Computed values

[DFT-r2SCAN] Hf3Sc13 in Amm2, orthorhombic: total spin moment = 6.62 μB per formula unit
[DFT-r2SCAN] AlMg in I4_1/amd, tetragonal: total spin moment = 0.00 μB per formula unit
[DFT-r2SCAN] HfLa2CaO6 in P2_1/c, monoclinic: total spin moment = 0.00 μB per formula unit
[DFT-r2SCAN] NbHf2ScN4 in Cmmm, orthorhombic: total spin moment = 0.00 μB per formula unit
[MS0] CoDySi in P4/nmm, tetragonal (remark: another spin order may be lower): total spin moment = 5.09 μB per formula unit
[DFT-r2SCAN] LiCe2HO3 in Immm (remark: the magnetic order is undecided): total spin moment = 0.00 μB per formula unit
[r2SCAN+rVV10] Ni2CoP in C2, monoclinic (remark: the magnetic order is undecided): total spin moment = 1.13 μB per formula unit
[DFT-r2SCAN] MgCu2GeSe2S2 in C2, monoclinic: total spin moment = 0.00 μB per formula unit
[r2SCAN+rVV10] CdBiBaKO6 in F-43m, cubic: total spin moment = 1.91 μB per formula unit
[DFT-r2SCAN] V2Cu4O9 in P-1, triclinic: total spin moment = 0.00 μB per formula unit
[r2SCAN+rVV10] C16H28CuN2O10S4 in P-1, triclinic: total spin moment = 1.00 μB per formula unit
[r2SCAN+rVV10] AlGa2AsTe3 in Cm, monoclinic: total spin moment = 0.00 μB per formula unit
[DFT-HSE06] ZnCoCa2O2S2 in P3m1, trigonal (remark: another spin order may be lower): total spin moment = 3.00 μB per formula unit
[r2SCAN+rVV10] NbCs2AtBr5 in Fmm2, orthorhombic: total spin moment = 0.00 μB per formula unit
[vdW-DF3-opt2] HgBiS2Cl in P2_1/m, monoclinic: total spin moment = 0.00 μB per formula unit
[DFT-r2SCAN] VPaO5 in Pma2, orthorhombic: total spin moment = 0.00 μB per formula unit
[DFT-r2SCAN] Zr2ScN3 in I4/mmm, tetragonal: total spin moment = 0.00 μB per formula unit
[r2SCAN+U] CuKO2 in Cmcm, orthorhombic: total spin moment = 0.00 μB per formula unit
[PBEsol+U] AmI3 in P6_3/m, hexagonal (remark: another spin order may be lower): total spin moment = 6.00 μB per formula unit
[DFT-r2SCAN] Ga4Ge3SiO8N4 in P2, monoclinic: total spin moment = 0.00 μB per formula unit
[DFT-r2SCAN] LaV2Cu2 in P-3m1 (remark: the magnetic order is undecided): total spin moment = 0.00 μB per formula unit
[DFT-r2SCAN] Sc2Te2Se in R-3m: total spin moment = 0.00 μB per formula unit
[DFT-HSE06] AuCr2Se4 in Fd-3m, cubic: total spin moment = 5.38 μB per formula unit
[r2SCAN+rVV10] Be3Cd4MgTe8 in P-4, tetragonal: total spin moment = 0.00 μB per formula unit